{"compound": "cubic ReMn2Ga", "space_group": "Fm-3m, cubic", "method": "hybrid DFT (HSE06)", "polycrystalline longitudinal elastic wave velocity vl [km s⁻¹]": 6.253, "transverse elastic wave velocity in the polycrystal [km s⁻¹]": 3.482, "Debye temperature derived from elastic moduli [K]": 503.0}
{"compound": "hexagonal Ta2NbN3", "space_group": "P-62c, hexagonal", "method": "hybrid DFT (HSE06)", "polycrystalline longitudinal elastic wave velocity vl [km s⁻¹]": 7.025, "transverse elastic wave velocity in the polycrystal [km s⁻¹]": 4.101, "Debye temperature derived from elastic moduli [K]": 604.2}
{"compound": "cubic Zr4C3P", "space_group": "Pm-3m, cubic", "method": "DFT (LDA)", "polycrystalline longitudinal elastic wave velocity vl [km s⁻¹]": 7.944, "transverse elastic wave velocity in the polycrystal [km s⁻¹]": 4.760, "Debye temperature derived from elastic moduli [K]": 653.1}
{"compound": "cubic double perovskite Sr2MnTeO6", "method": "PET-OMat-S (machine-learned potential)", "remark": "not the ground state", "polycrystalline longitudinal elastic wave velocity vl [km s⁻¹]": 5.971, "transverse elastic wave velocity in the polycrystal [km s⁻¹]": 3.366, "Debye temperature derived from elastic moduli [K]": 467.7}
{"compound": "rhombohedral Rb3K3TeS2Se3", "space_group": "R3, rhombohedral", "method": "DFT (PBEsol)", "polycrystalline longitudinal elastic wave velocity vl [km s⁻¹]": 2.860, "transverse elastic wave velocity in the polycrystal [km s⁻¹]": 1.497, "Debye temperature derived from elastic moduli [K]": 151.6}
{"compound": "triclinic CuAgAl2Se2Te2", "space_group": "P1, triclinic", "method": "DFT (PBEsol)", "polycrystalline longitudinal elastic wave velocity vl [km s⁻¹]": 4.133, "transverse elastic wave velocity in the polycrystal [km s⁻¹]": 2.061, "Debye temperature derived from elastic moduli [K]": 234.5}
{"compound": "In2Al4AsP3Sb2", "space_group": "C2", "method": "DFT (PBEsol)", "polycrystalline longitudinal elastic wave velocity vl [km s⁻¹]": 5.125, "transverse elastic wave velocity in the polycrystal [km s⁻¹]": 2.788, "Debye temperature derived from elastic moduli [K]": 316.6}